Simulation summary

Q: What does PBEsol+DMFT give for ZrTiVS6 in Cm, no. 8 (in the unit cell of ZrTiVSe6)?
A: The Sommerfeld parameter γ is 55.638 mJ/(mol K²).

Task: estimate the PBEsol+DMFT result for NbSn4S6Se4 in P3m1, no. 156.
Answer: Sommerfeld parameter γ 9.24 mJ/(mol K²)

Task: estimate the PBEsol+DMFT result for Sc3VCo4 in R-3m, no. 166 (in the unit cell of Sc3VRu4).
Answer: Sommerfeld parameter γ 56.784 mJ/(mol K²)

Q: What does PBEsol+DMFT give for LaRuC2 in Cmcm, no. 63?
A: The Sommerfeld parameter γ is 6.132 mJ/(mol K²).

Task: estimate the PBEsol+DMFT result for VRuCoGa in F-43m, no. 216.
Answer: Sommerfeld parameter γ 28.948 mJ/(mol K²)

Q: What does PBEsol+DMFT give for Pt3PdTe8 in R-3m?
A: The Sommerfeld parameter γ is 8.88 mJ/(mol K²).

Task: estimate the PBEsol+DMFT result for Zr3Ni3Al2Ga in Amm2, no. 38.
Answer: Sommerfeld parameter γ 11.727 mJ/(mol K²)

Task: estimate the PBEsol+DMFT result for IrNi2Cu in P4/mmm.
Answer: Sommerfeld parameter γ 14.860 mJ/(mol K²)

Q: What does PBEsol+DMFT give for a Ru3Ga2Al(010) slab in Cmmm, no. 65 (t_film = 6.3 Å)?
A: The Sommerfeld parameter γ is 20.244 mJ/(mol K²).

Task: estimate the PBEsol+DMFT result for WMo5Pt2 in P-4m2, no. 115.
Answer: Sommerfeld parameter γ 21.808 mJ/(mol K²)

Task: estimate the PBEsol+DMFT result for HfNb2Te6 in P-31m, no. 162.
Answer: Sommerfeld parameter γ 15.534 mJ/(mol K²)

Q: What does PBEsol+DMFT give for SrNiO3 (strontium nickelate) in Pnma, no. 62?
A: The Sommerfeld parameter γ is 1.245 mJ/(mol K²).